Computed values

Sr4BeSb2Te2 (Pccm) was studied in HSE06, where its theoretical least direct gap equals 0.96 eV.